First-principles data

monoclinic V<sub>3</sub>Ru<sub>2</sub> (space group C2/m) / DFT (r2SCAN) / formation energy from the elements: -0.3 eV per atom
orthorhombic Sc<sub>3</sub>IrGaAl<sub>2</sub>Ge<sub>2</sub> (space group Amm2) / DFT (r2SCAN) / incompressibility: 115 GPa